First-principles data

Lu2Ta3N4 [P6_3/mmc] / r2SCAN, harmonic / r2SCAN upper-to-lower edge frequency ratio of the lowest phonon band gap (1 if no gap): 2.21 / zero-point energy E_ZP from r2SCAN phonons: 60.3 meV/atom / harmonic vibrational entropy at 298 K from r2SCAN: 201.6 J/(mol K)